Calculated properties

## SnAu2F8 (P-1), sheet, 2 layers
r2SCAN+D3(BJ)-ATM results
cleavage energy Ecl: 0.29 J m⁻²

## Mo2SSe2Te (C2/m), 2D sheet, 1 layer
HSE06+D3 results
cleavage energy Ecl: 0.34 J m⁻²

## C3N2H4I (C2/m), 2D sheet, 1 layer
r2SCAN+D4 results
cleavage energy Ecl: 0.24 J m⁻²

## Hf2Se8TiZr (P2), 2D sheet, 2 layers
r2SCAN+D3(BJ) results
cleavage energy Ecl: 0.37 J m⁻²